With PET-OMat-S (machine-learned potential), we obtain for hexagonal LaCl3 in P63/m (-1.5% biaxial strain in the (0001) plane) a ΔE vs. the undeformed cell of 1.715 meV per atom and an average in-plane stress (σ_xx + σ_yy)/2 (tensile > 0) of -0.669 GPa.
With GGA-PBE, we obtain for rhombohedral KNbO3 (under uniaxial strain of -0.5% in the [0001] direction) a ΔE vs. the undeformed cell of 0.288 meV per atom and a uniaxial stress (tension positive) of -0.975 GPa.
Calculations on Ca3NSb in Pm-3m (+3.6% uniaxial strain along [001]) with MACE-MPA-0 (machine-learned potential) yield a ΔE vs. the undeformed cell of 8.293 meV per atom and a uniaxial stress (tension positive) of 3.099 GPa.
Calculations on LiCaN in Pnma ((001)-plane biaxial strain: +1%) with vdW-DF yield a ΔE vs. the undeformed cell of 1.298 meV per atom and an average in-plane stress (σ_xx + σ_yy)/2 (tensile > 0) of 1.381 GPa.
With GFN1-xTB (tight binding), we obtain for B2NAs in P-4m2 (-3% uniaxial strain along [110]) a ΔE vs. the undeformed cell of 8.958 meV per atom and a uniaxial stress (tension positive) of -9.867 GPa.
Calculations on 3R-CuAlO2 (under uniaxial strain of +0.75% in the [11-20] direction) with GGA-PBEsol yield a ΔE vs. the undeformed cell of 0.402 meV per atom and a uniaxial stress (tension positive) of 1.992 GPa.
Calculations on Mg3Zn2O5 in R-3m (+2.25% shear strain between [1-100] and [11-20]) with rigid-ion Morse (force field) yield a ΔE vs. the undeformed cell of 1.568 meV per atom and a τ_shear of 2.389 GPa.
With PET-OMAD-S (machine-learned potential), we obtain for BeZnS2 in P-4m2 (under uniaxial strain of -2.4% in the [100] direction) a ΔE vs. the undeformed cell of 3.703 meV per atom and a uniaxial stress (tension positive) of -3.007 GPa.
With GFN1-xTB (tight binding), we obtain for zincblende GaAs in F-43m (under uniaxial strain of +2.4% in the [110] direction) a ΔE vs. the undeformed cell of 3.151 meV per atom and a uniaxial stress (tension positive) of 1.723 GPa.
With rigid-ion Morse (force field), we obtain for MgZnO2 in R-3m ((0001)-plane biaxial strain: +3%) a ΔE vs. the undeformed cell of 17.83 meV per atom and an average in-plane stress (σ_xx + σ_yy)/2 (tensile > 0) of 9.744 GPa.
Calculations on B3 ZnO ((001)-plane biaxial strain: +2%) with Tersoff (force field) yield a ΔE vs. the undeformed cell of 3.554 meV per atom and an average in-plane stress (σ_xx + σ_yy)/2 (tensile > 0) of 2.098 GPa.
With MACE-MPA-0 (machine-learned potential), we obtain for AlPO4 in I-4 (+1.2% uniaxial strain along [110]) a ΔE vs. the undeformed cell of 0.320 meV per atom and a uniaxial stress (tension positive) of 0.529 GPa.
With SevenNet-0 (machine-learned potential), we obtain for rocksalt TiN in Fm-3m ((110)-plane biaxial strain: +0.5%) a ΔE vs. the undeformed cell of 0.753 meV per atom and an average in-plane stress (σ_xx + σ_yy)/2 (tensile > 0) of 2.499 GPa.
With PET-OMAD-S (machine-learned potential), we obtain for Pd in Fm-3m (+2.25% shear deformation between [110] and [001]) a ΔE vs. the undeformed cell of 1.499 meV per atom and a τ_shear of 1.464 GPa.
Calculations on rorisite (CaFCl) ((001)-plane biaxial strain: +1.5%) with PET-OMat-S (machine-learned potential) yield a ΔE vs. the undeformed cell of 1.511 meV per atom and an average in-plane stress (σ_xx + σ_yy)/2 (tensile > 0) of 0.933 GPa.
With Stillinger-Weber (force field), we obtain for ZnHgSeTe in R3m (-4.5% (10-10) biaxial strain, out-of-plane dimension fixed) a ΔE vs. the undeformed cell of 51.67 meV per atom and an average in-plane stress (σ_xx + σ_yy)/2 (tensile > 0) of -7.479 GPa.